Calculated properties

MoB2S4 (P3m1); r2SCAN+rVV10; cell volume: 109.0 Å³; number of atoms in the cell: 7; volume per atom: 15.57 Å³
Ti3Rh5B2 (P4/mbm); r2SCAN; cell volume (20 atoms): 256.6 Å³
HfNb3O8 (Immm); SevenNet-l3i5 (machine-learned potential); cell volume (Z = 2): 298.2 Å³
YAlTa2O8 (I-4); r2SCAN; cell volume (24 atoms): 259.8 Å³; volume per atom: 10.82 Å³
CaCoS2O8 (C2/m); PBEsol; cell volume (24 atoms): 294.0 Å³; volume per atom: 12.25 Å³
RbIrS2 (R-3m); r2SCAN; cell volume (hexagonal axes, Z = 3): 253.0 Å³
cubic RbBH4 (F-43m); PBE; cell volume: 348.2 Å³; number of formula units Z: 4
Hf2TiO6 (P-3m1); MACE-MPA-0 (machine-learned potential); cell volume (Z = 1): 93.47 Å³
chalcopyrite MgSiN2 (I-42d); r2SCAN; cell volume: 168.6 Å³; number of atoms in the cell: 16; volume per atom: 10.54 Å³
BaSrTe2 (R-3m); PBEsol; cell volume (hexagonal axes): 467.3 Å³; number of formula units Z: 3; volume per atom: 38.95 Å³
Sc3Zn2Al (P-3m1); PBEsol; cell volume (6 atoms): 109.8 Å³
CsCd3ScS5 (R3m); r2SCAN; cell volume (hexagonal axes): 771.6 Å³; number of atoms in the cell: 30; volume per atom: 25.72 Å³
In3Al2NSb4 (R3m); PBEsol; cell volume (hexagonal axes, 30 atoms): 845.6 Å³; volume per atom: 28.19 Å³
ZnCdAlGa3O8 (P-1); HSE06; cell volume: 148.5 Å³; number of formula units Z: 1
MgLaZnIn2 (I4mm); PBEsol; cell volume (Z = 2): 236.2 Å³
Fe4Ni2AlGa (P-4m2); MACE-MPA-0 (machine-learned potential); cell volume (8 atoms): 96.55 Å³
NbWB (Cmcm); HSE06; cell volume: 153.3 Å³; number of formula units Z: 4; volume per atom: 12.78 Å³
YHf2B6 (P6/mmm); PBEsol; cell volume: 93.19 Å³; number of formula units Z: 1
SrAl4S7 (C2/c); r2SCAN+rVV10; cell volume (48 atoms): 1153 Å³
FePt3Ni4 (Immm); PET-OMat-S (machine-learned potential); cell volume (Z = 2): 202.7 Å³
MnN (P63/mmc); PBE (remark: not the ground state); cell volume: 33.69 Å³; number of formula units Z: 2
hcp Al; r2SCAN+D3(BJ); cell volume: 31.35 Å³; number of atoms in the cell: 2
Al2AsP (P-4m2); GFN1-xTB (tight binding); cell volume: 85.74 Å³; number of formula units Z: 1
Ti4WC5 (I4/m); r2SCAN; cell volume: 202.2 Å³; number of formula units Z: 2
RbNa2Ag3P2 (C2/m); PBEsol; cell volume: 369.4 Å³; number of formula units Z: 2; volume per atom: 23.09 Å³
Cs2LiCaCl5 (Cmc21); r2SCAN+rVV10; cell volume (36 atoms): 1120 Å³
Ba2PdCu (Amm2); LDA; cell volume: 224.1 Å³; number of atoms in the cell: 8; volume per atom: 28.01 Å³
Mo3W5 (Im-3m); r2SCAN+D3(BJ)-ATM; cell volume: 251.5 Å³; number of formula units Z: 2
CSi4 (C2/m); PET-OMat-S (machine-learned potential); cell volume: 319.2 Å³; number of formula units Z: 4
FeSiO3 (Pnma); r2SCAN; cell volume: 167.6 Å³; number of atoms in the cell: 20
CsRb2Bi (P63mc); r2SCAN+rVV10; cell volume (Z = 2): 419.0 Å³; volume per atom: 52.37 Å³
Ag2Tl (Cmcm); OFR2; cell volume: 238.7 Å³; number of formula units Z: 4; volume per atom: 19.89 Å³